According to r2SCAN, V(P)^× in tetragonal Pt5MgP (space group P4/mmm, #123) (μ_P at the P-rich limit) has a formation energy of 3.72 eV. According to r2SCAN, cubic Pd2InTlF6 (space group Fm-3m, #225) has a density of 6.876 g/cm³, a mean distance to the nearest neighbour of 2.313 Å, a lattice constant a of 8.546 Å, a mean distance from Tl to its 12 nearest neighbours of 3.021 Å and a mean distance from In to its 12 nearest neighbours of 3.021 Å. At the PBEsol+DMFT level, rhombohedral NiCa3O4 (space group R-3c, #167) shows a largest lasting moment of a d shell in the paramagnet of 1.859 μB and a largest instantaneous moment of a d shell of 1.905 μB. At the r2SCAN level, the (010) surface of BeGeP2 (space group Pna21) shows a surface energy of 0.97 J/m2. According to r2SCAN, triclinic Cr2SrLi2Se5 (space group P-1, #2) has a calculated least direct gap of 1.35 eV. At the r2SCAN level, SrPd2P (space group Pnma) shows a mean Bader basin volume (Sr) of 17.0 Å³, a mean Bader basin volume (Pd) of 19.9 Å³ and a mean Bader basin volume (P) of 18.3 Å³. According to r2SCAN, cubic Mn2U (space group Fd-3m, #227) has an elastic constant (C11) of 155 GPa, an elastic constant (C12) of 24.4 GPa and an elastic constant (C44) of 66.2 GPa. According to r2SCAN, hexagonal Ga3RhRu2Sc3 (space group P-62m, #189) has a quadrupole coupling size (Ru) of 58.4 MHz, a highest NQR line (Ru) of 17.5 MHz, a field gradient Vzz (Rh) of 8.84 ×10²¹ V/m², a field gradient's asymmetry (Rh) of 0.00, a field gradient Vzz (Ga) of 5.41 ×10²¹ V/m² and a field gradient's asymmetry (Ga) of 0.13.